At the DFT-r2SCAN level, NbSe4Sn2Ta (space group #187) shows an energy above the convex hull of 26 meV per atom, an E_coh of 4.60 eV per atom, a density of states at the Fermi energy of 0.30 per eV per atom, a band-structure Sommerfeld coefficient γ_band of 5.76 mJ/(mol K²), a crystallographic density Dx of 7.25 g cm⁻³ and a formation energy E_f calculated with spin–orbit coupling (SOC) of -0.716 eV per atom. At the DFT-r2SCAN level, CuRhTi2 (space group #123) shows an energy above the convex hull of 65 meV per atom, an E_coh of 5.12 eV per atom, a density of states at the Fermi energy of 0.64 per eV per atom, a band-structure Sommerfeld coefficient γ_band of 6.00 mJ/(mol K²) and a crystallographic density Dx of 7.50 g cm⁻³. At the DFT-r2SCAN level, Al4LaRhSi2 (space group #123) shows an energy above the convex hull of 0.0 meV per atom, an E_coh of 4.82 eV per atom, a density of states at the Fermi energy of 0.31 per eV per atom, a band-structure Sommerfeld coefficient γ_band of 5.76 mJ/(mol K²) and a crystallographic density Dx of 4.64 g cm⁻³. At the r2SCAN+rVV10 level, Tm2YIn3Te6 (space group C2/m) (remark: 4f levels left out) shows an energy above the convex hull of 22 meV per atom, a density of states at the Fermi energy of 0.012 per eV per atom, a band-structure Sommerfeld coefficient γ_band of 0.4 mJ/(mol K²), a crystallographic density Dx of 6.50 g cm⁻³ and a formation energy E_f calculated with spin–orbit coupling (SOC) of -1.105 eV per atom. At the DFT-r2SCAN level, Al2NiRh (space group #51) shows an energy above the convex hull of 27 meV per atom, an E_coh of 5.21 eV per atom, a density of states at the Fermi energy of 0.42 per eV per atom, a band-structure Sommerfeld coefficient γ_band of 3.96 mJ/(mol K²) and a crystallographic density Dx of 7.13 g cm⁻³. According to DFT-r2SCAN, Ca2MgNZn (space group #123) has an energy above the convex hull of 110 meV per atom, an E_coh of 2.95 eV per atom, a density of states at the Fermi energy of 0.39 per eV per atom, a band-structure Sommerfeld coefficient γ_band of 4.65 mJ/(mol K²) and a crystallographic density Dx of 2.99 g cm⁻³. According to DFT-r2SCAN, PtSi3Sr2 (space group #191) has an energy above the convex hull of 0.0 meV per atom, an E_coh of 4.70 eV per atom, a density of states at the Fermi energy of 0.41 per eV per atom, a band-structure Sommerfeld coefficient γ_band of 5.76 mJ/(mol K²), a crystallographic density Dx of 5.47 g cm⁻³ and a formation energy E_f calculated with spin–orbit coupling (SOC) of -0.811 eV per atom. According to DFT-r2SCAN, Mn2FeGa (space group P4/mmm) has an energy above the convex hull of 35 meV per atom, an E_coh of 3.61 eV per atom, a density of states at the Fermi energy of 0.58 per eV per atom, a band-structure Sommerfeld coefficient γ_band of 5.48 mJ/(mol K²) and a crystallographic density Dx of 7.35 g cm⁻³. According to DFT-r2SCAN, ScSiSr (space group #129) has an energy above the convex hull of 47 meV per atom, an E_coh of 4.07 eV per atom, a density of states at the Fermi energy of 0.12 per eV per atom, a band-structure Sommerfeld coefficient γ_band of 0.84 mJ/(mol K²) and a crystallographic density Dx of 3.27 g cm⁻³. At the DFT-r2SCAN level, AlSc2 (space group #194) shows an energy above the convex hull of 0.0 meV per atom, an E_coh of 4.26 eV per atom, a density of states at the Fermi energy of 0.91 per eV per atom, a band-structure Sommerfeld coefficient γ_band of 6.45 mJ/(mol K²) and a crystallographic density Dx of 3.04 g cm⁻³. According to DFT-r2SCAN, AgCu2Ga (space group #59) has an energy above the convex hull of 85 meV per atom, an E_coh of 3.38 eV per atom, a density of states at the Fermi energy of 0.30 per eV per atom, a band-structure Sommerfeld coefficient γ_band of 2.84 mJ/(mol K²) and a crystallographic density Dx of 9.16 g cm⁻³. At the DFT-r2SCAN level, Hf2Mn (space group #63) shows an energy above the convex hull of 92 meV per atom, an E_coh of 5.32 eV per atom, a density of states at the Fermi energy of 0.61 per eV per atom, a band-structure Sommerfeld coefficient γ_band of 4.29 mJ/(mol K²), a crystallographic density Dx of 11.56 g cm⁻³ and a formation energy E_f calculated with spin–orbit coupling (SOC) of -0.006 eV per atom. At the DFT-r2SCAN level, B4Cr3Mo (space group #44) shows an energy above the convex hull of 22 meV per atom, an E_coh of 5.53 eV per atom, a density of states at the Fermi energy of 0.36 per eV per atom, a band-structure Sommerfeld coefficient γ_band of 6.80 mJ/(mol K²) and a crystallographic density Dx of 6.90 g cm⁻³. At the DFT-r2SCAN level, AgBa2Ga4Pd3 (space group #115) shows an energy above the convex hull of 53 meV per atom, an E_coh of 3.65 eV per atom, a density of states at the Fermi energy of 0.54 per eV per atom, a band-structure Sommerfeld coefficient γ_band of 12.7 mJ/(mol K²) and a crystallographic density Dx of 7.49 g cm⁻³. According to DFT-r2SCAN, Ba2NiPd3Sb4 (space group P-4m2) has an energy above the convex hull of 25 meV per atom, an E_coh of 3.90 eV per atom, a density of states at the Fermi energy of 0.54 per eV per atom, a band-structure Sommerfeld coefficient γ_band of 12.8 mJ/(mol K²), a crystallographic density Dx of 7.87 g cm⁻³ and a formation energy E_f calculated with spin–orbit coupling (SOC) of -0.771 eV per atom. According to DFT-r2SCAN, Al5CoZr (space group #123) has an energy above the convex hull of 0.0 meV per atom, an E_coh of 4.55 eV per atom, a density of states at the Fermi energy of 0.29 per eV per atom, a band-structure Sommerfeld coefficient γ_band of 4.69 mJ/(mol K²) and a crystallographic density Dx of 4.24 g cm⁻³. According to DFT-r2SCAN, Ga4Ir3MgY2 (space group #115) has an energy above the convex hull of 91 meV per atom, an E_coh of 4.98 eV per atom, a density of states at the Fermi energy of 0.51 per eV per atom, a band-structure Sommerfeld coefficient γ_band of 12.0 mJ/(mol K²), a crystallographic density Dx of 9.61 g cm⁻³ and a formation energy E_f calculated with spin–orbit coupling (SOC) of -0.705 eV per atom. According to r2SCAN+rVV10, AgBr4Pb (space group #14) has an energy above the convex hull of 66 meV per atom, an E_coh of 2.65 eV per atom, a density of states at the Fermi energy of 0.72 per eV per atom, a band-structure Sommerfeld coefficient γ_band of 10.20 mJ/(mol K²), a crystallographic density Dx of 5.61 g cm⁻³ and a formation energy E_f calculated with spin–orbit coupling (SOC) of -0.572 eV per atom. According to DFT-r2SCAN, P4ScY3 (space group #65) has an energy above the convex hull of 24 meV per atom, an E_coh of 5.54 eV per atom, a density of states at the Fermi energy of 0.08 per eV per atom, a band-structure Sommerfeld coefficient γ_band of 1.52 mJ/(mol K²) and a crystallographic density Dx of 4.12 g cm⁻³. According to DFT-r2SCAN, Hf5InS8 (space group #12) has an energy above the convex hull of 67 meV per atom, an E_coh of 5.71 eV per atom, a density of states at the Fermi energy of 0.51 per eV per atom, a band-structure Sommerfeld coefficient γ_band of 16.9 mJ/(mol K²), a crystallographic density Dx of 7.01 g cm⁻³ and a formation energy E_f calculated with spin–orbit coupling (SOC) of -1.579 eV per atom. At the DFT-r2SCAN level, CHf2 (space group #227) shows an energy above the convex hull of 8 meV per atom, an E_coh of 7.55 eV per atom, a density of states at the Fermi energy of 0.32 per eV per atom, a band-structure Sommerfeld coefficient γ_band of 2.28 mJ/(mol K²), a crystallographic density Dx of 12.41 g cm⁻³ and a formation energy E_f calculated with spin–orbit coupling (SOC) of -0.768 eV per atom. At the r2SCAN+U level, F6KPu2 (space group #139) shows an energy above the convex hull of 22 meV per atom, a density of states at the Fermi energy of 0.69 per eV per atom, a band-structure Sommerfeld coefficient γ_band of 14.67 mJ/(mol K²), a crystallographic density Dx of 7.01 g cm⁻³ and a total DOS at the Fermi energy calculated with SOC of 0.81 per eV per atom. According to DFT-r2SCAN, C2SbSiZr4 (space group #187) has an energy above the convex hull of 102 meV per atom, an E_coh of 6.51 eV per atom, a density of states at the Fermi energy of 0.47 per eV per atom, a band-structure Sommerfeld coefficient γ_band of 8.80 mJ/(mol K²), a crystallographic density Dx of 6.55 g cm⁻³ and a formation energy E_f calculated with spin–orbit coupling (SOC) of -0.858 eV per atom. At the DFT-r2SCAN level, AlCu4Ge3Y2 (space group #115) shows an energy above the convex hull of 16 meV per atom, an E_coh of 4.46 eV per atom, a density of states at the Fermi energy of 0.30 per eV per atom, a band-structure Sommerfeld coefficient γ_band of 7.1 mJ/(mol K²) and a crystallographic density Dx of 6.77 g cm⁻³. At the DFT-r2SCAN level, AuS2Sc4Se (space group #10) shows an energy above the convex hull of 83 meV per atom, an E_coh of 5.17 eV per atom, a density of states at the Fermi energy of 0.59 per eV per atom, a band-structure Sommerfeld coefficient γ_band of 11.20 mJ/(mol K²), a crystallographic density Dx of 5.59 g cm⁻³ and a formation energy E_f calculated with spin–orbit coupling (SOC) of -1.686 eV per atom. At the DFT-r2SCAN level, Ti4Rh3Pd (space group Pmma) shows an energy above the convex hull of 40 meV per atom, an E_coh of 5.61 eV per atom, a density of states at the Fermi energy of 0.81 per eV per atom, a band-structure Sommerfeld coefficient γ_band of 15.20 mJ/(mol K²) and a crystallographic density Dx of 8.42 g cm⁻³. At the DFT-r2SCAN level, InNpO6Tl2 (space group #225) shows an energy above the convex hull of 112 meV per atom, an E_coh of 4.67 eV per atom, a density of states at the Fermi energy of 0.16 per eV per atom, a band-structure Sommerfeld coefficient γ_band of 3.7 mJ/(mol K²), a crystallographic density Dx of 9.48 g cm⁻³ and a formation energy E_f calculated with spin–orbit coupling (SOC) of -1.878 eV per atom. At the r2SCAN+rVV10 level, In2Sb3 (space group #166) shows an energy above the convex hull of 108 meV per atom, an E_coh of 2.79 eV per atom, a density of states at the Fermi energy of 0.38 per eV per atom, a band-structure Sommerfeld coefficient γ_band of 4.50 mJ/(mol K²), a crystallographic density Dx of 6.89 g cm⁻³ and a formation energy E_f calculated with spin–orbit coupling (SOC) of -0.052 eV per atom. According to DFT-r2SCAN, AlHfRh2 (space group #123) has an energy above the convex hull of 79 meV per atom, an E_coh of 6.22 eV per atom, a density of states at the Fermi energy of 0.41 per eV per atom, a band-structure Sommerfeld coefficient γ_band of 3.84 mJ/(mol K²), a crystallographic density Dx of 11.08 g cm⁻³ and a formation energy E_f calculated with spin–orbit coupling (SOC) of -1.018 eV per atom. At the DFT-r2SCAN level, FeMo2Ni3 (space group #194) shows an energy above the convex hull of 84 meV per atom, an E_coh of 4.98 eV per atom, a density of states at the Fermi energy of 0.61 per eV per atom, a band-structure Sommerfeld coefficient γ_band of 8.70 mJ/(mol K²) and a crystallographic density Dx of 9.50 g cm⁻³. At the r2SCAN+rVV10 level, Ni5SiSe2 (space group I4/mmm) shows an energy above the convex hull of 0.0 meV per atom, an E_coh of 4.77 eV per atom, a density of states at the Fermi energy of 0.42 per eV per atom, a band-structure Sommerfeld coefficient γ_band of 8.00 mJ/(mol K²) and a crystallographic density Dx of 7.13 g cm⁻³. At the DFT-r2SCAN level, Al4Ir3La2Pt (space group #115) shows an energy above the convex hull of 33 meV per atom, an E_coh of 5.94 eV per atom, a density of states at the Fermi energy of 0.53 per eV per atom, a band-structure Sommerfeld coefficient γ_band of 12.6 mJ/(mol K²), a crystallographic density Dx of 10.14 g cm⁻³ and a formation energy E_f calculated with spin–orbit coupling (SOC) of -0.995 eV per atom.